Simulation summary

RuCo2PtSi8 (P4/mmm) was studied in MACE-MPA-0 (machine-learned potential), where its cell volume V equals 170.8 Å³, its number of formula units Z equals 1 and its volume per atom equals 14.23 Å³.
C2 Se2 Ti3 Zr1 (P3m1) was studied in MS-PBEl, where its volume of the conventional unit cell equals 113.8 Å³ and its number of formula units Z equals 1.
Al5 Pd1 Rh4 (P4/mmm) was studied in r2SCAN, where its conventional cell volume equals 134.3 Å³ and its number of formula units Z equals 1.
SbB5N6 (R32) was studied in GFN1-xTB (tight binding), where its cell volume V (hexagonal axes, Z = 3) equals 368.7 Å³ and its volume per atom equals 10.24 Å³.